C15H17NO5S2 (P2_1) by r²SCAN -> r²SCAN energy gap without spin-orbit interaction 2.32 eV
Rb2GaBS4 (Fddd) by r²SCAN -> r²SCAN energy gap without spin-orbit interaction 3.21 eV